YNp5P6 in C2/m, #12 was studied in DFT-r2SCAN, where its total DOS at the Fermi energy calculated with SOC equals 0.32 per eV per atom.
GdIr4B4 in P4_2/n, #86 was studied in DFT-r2SCAN, where its average QTAIM charge of Gd equals 1.77 e, its average QTAIM charge of Ir equals -0.60 e and its average QTAIM charge of B equals 0.16 e.
Within DFT-r2SCAN, CaTiAs2 in R-3m, #166 is found to have an electronic density of states at the Fermi level N(E_F) of 0.20 per eV per atom.
Ag2Sc2GeO6 in C2/m, #12 was studied in DFT-r2SCAN, where its r.m.s. amplitude of vibration of silver parallel to the a axis at 298 K equals 0.145 Å, its root mean square displacement (RMSD) of Ag along the crystallographic b axis at 298 K equals 0.121 Å, its 298 K rms displacement ⟨u_c²⟩^(1/2) of silver atoms equals 0.091 Å, its r.m.s. amplitude of vibration of scandium parallel to the a axis at 298 K equals 0.067 Å, its root mean square displacement (RMSD) of Sc along the crystallographic b axis at 298 K equals 0.065 Å and its 298 K rms displacement ⟨u_c²⟩^(1/2) of scandium atoms equals 0.118 Å.